| compound | space group | functional | occupation n_5p per Sb atom | normalized first moment of the occupied Sb 5p projected density of states about the VBM [eV] | occupation n_2p per O atom | normalized first moment of the occupied O 2p projected density of states about the VBM [eV] |
|---|---|---|---|---|---|---|
| CsV2SbO8 | P-3 | r2SCAN | 1.0 | -4.78 | 4.9 | -1.89 |